1. calcium selenate (CaSeO₄) (I4₁/amd): DFT-r2SCAN shear modulus G 32.5 GPa, modulus of elasticity in tension 85.4 GPa, Poisson's ratio 0.31, density 3.69 g/cc, bulk modulus B 74.0 GPa, universal anisotropy index A^U 3.7 [measured: CaSeO4 (tetragonal, I41/a): density 3.93 g/cm³]
2. Y₂MgCu₂ (P4/mbm): DFT-r2SCAN shear modulus G 12.6 GPa, modulus of elasticity in tension 35.5 GPa, Poisson's ratio 0.41, density 5.07 g/cc, bulk modulus B 65.2 GPa, universal anisotropy index A^U 0.22
3. TaNb₅O₈(PO₄)₄F₂ (P2₁/c): r2SCAN+rVV10 shear modulus G 58 GPa, modulus of elasticity in tension 136 GPa
4. LuGaO₃ (P6₃cm): DFT-r2SCAN shear modulus G 86.9 GPa, modulus of elasticity in tension 225 GPa, Poisson's ratio 0.30, density 8.23 g/cc, bulk modulus B 182 GPa, universal anisotropy index A^U 0.34 [measured: LuGaO3 (phase not stated): density 8.8 g/cm³]